Na3VO3S in R3c, neutral Na vacancy, Na-rich | r²SCAN | E_f: 4.39 eV
Sr2TiO(PO4)2 in Cc, La on Sr's site, site 4a at 0 0.38 0.5 | r2SCAN with HSE06 band edges (remark: further charges may be stable) | emission FWHM at room temperature for hole capture in charge state 0: 0.70 eV
BiBa6Se2At3 in C2/m | r2SCAN+rVV10 | Fermi-level DOS including spin-orbit effects: 0.44 per eV per atom
CuMoZr2 in Fm-3m | GGA-PBEsol (remark: without LO-TO splitting) | highest phonon wavenumber at q = 0 (without LO–TO splitting): 198 cm^-1